## Sr2LuFeO6 in Fm-3m
PBEsol+U results
remark: other calculations of this phase find no net moment
magnetic moment per formula unit: 3.0 μB

## Y5Sc2B13 in Pm
PBE results
total spin moment: 0.00 μB per formula unit